First-principles data

| compound | space group | functional | remark | result |
|---|---|---|---|---|
| PbBr2 | Pnnm | optB86b-vdW | - | volume of the conventional unit cell (Z = 2) 218.5 Å³; volume per atom 36.41 Å³ |
| KAuTe2 | P4/mbm | DFT (PBEsol) | - | volume of the conventional unit cell 260.9 Å³; number of formula units Z 2 |
| Rb10O3Br4 | I4/mmm | r2SCAN+rVV10 | - | volume of the conventional unit cell 1130 Å³; number of formula units Z 2 |
| Co2ZrSi2 | I4/mmm | DFT (r2SCAN) | - | volume of the conventional unit cell 132.8 Å³; number of formula units Z 2; volume per atom 13.28 Å³ |
| Ba2AgAuSb2 | P-6m2 | DFT (r2SCAN) | - | volume of the conventional unit cell (Z = 1) 189.3 Å³; volume per atom 31.55 Å³ |
| MnFeGaO4 | Imma | r2SCAN+U | - | volume of the conventional unit cell 304.6 Å³; number of formula units Z 4 |
| ScAlTa2O8 | P2/m | DFT (PBEsol) | - | volume of the conventional unit cell 132.8 Å³; number of formula units Z 1; volume per atom 11.07 Å³ |
| Sc3TaRh4 | P4/mmm | DFT (r2SCAN) | - | volume of the conventional unit cell (Z = 1) 131.4 Å³; volume per atom 16.43 Å³ |
| Hf3Zr2N4 | C2/m | DFT (r2SCAN) | - | volume of the conventional unit cell (18 atoms) 236.0 Å³ |
| AgCuAl4 | P3m1 | PET-OMAD-S (machine-learned potential) | - | volume of the conventional unit cell 92.10 Å³; number of atoms in the cell 6 |
| InAlAs2 | R3m | DFT (r2SCAN) | - | volume of the conventional unit cell (hexagonal axes) 306.7 Å³; number of formula units Z 3; volume per atom 25.56 Å³ |
| Cs2HF | P4/mmm | PET-OMAD-S (machine-learned potential) | - | volume of the conventional unit cell 110.8 Å³; number of atoms in the cell 4 |
| CaCuGe2O6 | P21/c | r2SCAN+U | - | volume of the conventional unit cell (Z = 4) 470.0 Å³ |
| ordered MoS0.25Te1.75 | Cm | rev-vdW-DF2 | - | volume of the conventional unit cell (24 atoms) 587.8 Å³ |
| YNiCoO4 | P21/m | r2SCAN+U | - | volume of the conventional unit cell 304.4 Å³; number of atoms in the cell 28 |
| Cs2CeZnO4 | I-4 | DFT (r2SCAN) | - | volume of the conventional unit cell 338.4 Å³; number of atoms in the cell 16 |
| Li3Ru5Si2 | I4/mmm | DFT (r2SCAN) | - | volume of the conventional unit cell 490.0 Å³; number of atoms in the cell 40 |
| SnTeSe4 | C2/m | DFT (LDA) | doubtful: it relaxed to a cell whose proportions differ from the given one's by over 8% | volume of the conventional unit cell (12 atoms) 296.9 Å³ |
| Y2OS2 | P21/c | DFT (r2SCAN) | - | volume of the conventional unit cell 386.6 Å³; number of atoms in the cell 20 |
| La3NiZn3 | Cmcm | DFT (r2SCAN) | - | volume of the conventional unit cell 658.6 Å³; number of atoms in the cell 28 |
| BaC2 (barium carbide) | C2/c | DFT (PBEsol) | - | volume of the conventional unit cell (Z = 4) 270.5 Å³; volume per atom 22.54 Å³ |
| ScGeSbSe4 | R3m | r2SCAN+rVV10 | - | volume of the conventional unit cell (hexagonal axes, Z = 3) 525.5 Å³; volume per atom 25.03 Å³ |
| Y2ZnAl | Amm2 | DFT (r2SCAN) | - | volume of the conventional unit cell (8 atoms) 193.4 Å³ |
| W2MoO9 | P4/mmm | DFT (PBEsol) | - | volume of the conventional unit cell (12 atoms) 164.9 Å³; volume per atom 13.75 Å³ |
| WMoN | I-4m2 | DFT (PBEsol) | - | volume of the conventional unit cell 142.3 Å³; number of formula units Z 4 |
| Fe2Pt2Al | C2/m | DFT (PBEsol) | - | volume of the conventional unit cell 133.5 Å³; number of atoms in the cell 10 |
| PbSrTi2O6 | P4/mmm | DFT (PBE) | - | volume of the conventional unit cell (10 atoms) 123.5 Å³; volume per atom 12.35 Å³ |
| CrNi4 | I4/m | SevenNet-0 (machine-learned potential) | - | volume of the conventional unit cell 108.7 Å³; number of atoms in the cell 10 |
| LiCa2AlGe2 | Pmc21 | DFT (r2SCAN) | - | volume of the conventional unit cell (Z = 2) 254.9 Å³; volume per atom 21.24 Å³ |
| vacancy-ordered double perovskite rubidium hexachloroplatinate | - | DFT (PBEsol) | - | volume of the conventional unit cell (36 atoms) 967.6 Å³; volume per atom 26.88 Å³ |
| Zr3GeN | Cmcm | DFT (r2SCAN) | - | volume of the conventional unit cell 337.8 Å³; number of atoms in the cell 20; volume per atom 16.89 Å³ |
| La2Si3O9 | P63/m | r2SCAN0 | - | volume of the conventional unit cell 402.4 Å³; number of atoms in the cell 28 |